DFT results

| compound | symmetry | case | theory | remark | result |
|---|---|---|---|---|---|
| TiVSn2O8 | Immm | - | PBE0 | - | calculated band gap 3.8 eV |
| Zn4(P2S6)3 | C2/m | holes | r²SCAN + SOC | - | Seebeck coefficient at 900 K (doping 1e+18 per cm³) 707 μV/K; Seebeck coefficient at 900 K (doping 1e+19 per cm³) 508 μV/K; Seebeck coefficient at 900 K (doping 1e+20 per cm³) 310 μV/K; Seebeck coefficient at 900 K (doping 1e+21 per cm³) 115 μV/K |
| Sc₂TiGa₉ | P4/mmm | - | DFT (r2SCAN) | - | mean Bader charge (Sc) 1.39 e; mean Bader charge (Ti) 1.19 e; mean Bader charge (Ga) -0.44 e |
| Si (silicon) | - | N_Si-Hᵢ complex | hybrid DFT (HSE06) | - | binding energy (positive if they attract) (Fermi level at the valence band's top) 1.03 eV; binding energy (positive if they attract) (Fermi level at mid-gap) 2.07 eV; binding energy (positive if they attract) (Fermi level at the conduction band's bottom) 1.73 eV; binding energy (positive if they attract) (between neutral defects) 2.45 eV |
| RuRh9Pt2 | P4/mmm | - | DFT (r2SCAN) | - | mean Bader charge (Ru) 0.24 e; mean Bader charge (Rh) 0.04 e; mean Bader charge (Pt) -0.32 e |
| Cu2InAlSe3S | P1 | (010) surface, ending in Se over In, from the bulk band edges | hybrid DFT (HSE06) | - | surface electron affinity 4.2 eV |
| NbRhPt | Cmcm | - | DFT (r2SCAN) | - | field gradient Vzz (Nb) -1.04 ×10²¹ V/m²; field gradient's asymmetry (Nb) 0.09; quadrupole coupling size (Nb) 8.07 MHz; highest NQR line (Nb) 1.34 MHz; field gradient Vzz (Rh) -0.98 ×10²¹ V/m² |
| BaAg₂ZrS₄ | I222 | - | r²SCAN+rVV10 | - | gap slope with pressure -107 meV/GPa; calculated gap slope with log volume 4.44 eV; calculated least direct gap slope with log volume 3.09 eV; hydrostatic bulk modulus 41.5 GPa |
| Mn₃N | P6₃22 | -0.8% biaxial strain parallel to (101̄0) | DFT (r2SCAN) | - | lattice constant c 4.484 Å; density 6.500 g/cm³; mean distance to the nearest neighbour 1.955 Å; shortest distance from N to its first shell of neighbours 1.953 Å; longest distance from N to its first shell of neighbours 1.961 Å; strain normal to the (10-10) plane 0.543 % |
| amorphous boron silicon oxynitride (Si/(B+Si) = 0.42, N/(N+O) = 0.07) | - | - | r²SCAN+rVV10 | a learned potential made the glass; the cells have voids | mean Born charge (B) 2.18 e; mean Born charge (N) -1.83 e; mean Born charge (O) -1.59 e; mean Born charge (Si) 3.25 e |
| C18H10S4 | P-1 | - | r²SCAN+D3(BJ) | doubtful | hole mass (harmonic mean over directions) 2.103 m_e |
| BaSe₃(100)/hexagonal CdS(0001)A | - | - | r²SCAN+rVV10 | - | work of separation 0.83 J/m²; shortest distance across 2.66 Å; interface dipole -0.57 eV |
| SrPtAsO₆ | P312 | - | DFT (r2SCAN) | - | interband ε2 (0.5 eV) 6.0; interband ε2 (0.75 eV) 4.2; interband ε2 (1 eV) 0.92; interband ε2 (1.25 eV) 0.90; interband ε2 (1.5 eV) 2.2; interband ε2 (2 eV) 1.2 |
| Ni5CuAl2 | I4/mmm | - | DFT (r2SCAN) | - | elastic constant (C11) 346 GPa; elastic constant (C12) 74.3 GPa; elastic constant (C13) 169 GPa; elastic constant (C33) 252 GPa; elastic constant (C44) 148 GPa; elastic constant (C66) 60.6 GPa |
| Rb₂Y₂ZrS₆ | C2/m | - | r²SCAN+rVV10 | - | distance to the next valence band 0.00 eV |
| SrPtGa | Pnma | - | DFT (r2SCAN) | - | formation energy -0.9 eV/atom |
| Co3PtAl4 | P4/mmm | - | DFT (r2SCAN) | - | formation energy -0.7 eV/atom |
| Ca3AgIn3Sn2 | P-62m | - | DFT (r2SCAN) | - | electrons per atom (filled shells, Ag 4d) 9.8; band centre from the Fermi level (filled shells, Ag 4d) -5.22 eV; electrons per atom (filled shells, In 5s) 1.3; band centre from the Fermi level (filled shells, In 5s) -5.61 eV; electrons per atom (filled shells, In 5p) 2.5; band centre from the Fermi level (filled shells, In 5p) -2.84 eV |
| Ce₂Ir₂Pb | P4/mbm | - | DFT (r2SCAN) | - | field gradient Vzz (Pb) 13.3 ×10²¹ V/m²; field gradient's asymmetry (Pb) 0.00 |
| CaPb3Cl4F4 | P4mm | - | DFT (r2SCAN) | - | volume 20 Å³/atom |
| Sc₈Ga₂Si | C2/m | - | DFT (r2SCAN) | - | density 3.70 g/cm³ |
| La₂TlGe₂ | P4/mbm | - | DFT (r2SCAN) | - | calculated band gap 0.0 eV |
| CH₂HgN₅ | P2₁/c | - | hybrid DFT (HSE06) | - | electronic permittivity 3.33; refractive index 1.83; birefringence 0.387; reflectance below the gap 0.085; electronic polarisability 11.1 Å³ per formula unit |
| β-CsBiS2 | P21/c | (001) surface, 3.6 Å film | hybrid DFT (HSE06) | - | surface ionization energy 4.8 eV |